First-principles data

We ran r2SCAN+rVV10 on BaPb2S3 (space group Immm) and found that its unit cell volume is 339.7 Å³ and its number of formula units Z is 2.
When CuAu-ordered GaAlAs2 (space group P-4m2) is calculated with r²SCAN, the unit cell volume is 91.16 Å³ and the number of atoms in the cell is 4.
We ran optB88-vdW on KCo2Mg9 (space group P6/mmm) and found that its unit cell volume is 283.0 Å³ and its number of atoms in the cell is 12.
We ran vdW-DF2 on Ti$_2$PBi (space group P6$_3$/mmc, hexagonal) and found that its unit cell volume (8 atoms) is 164.4 Å³.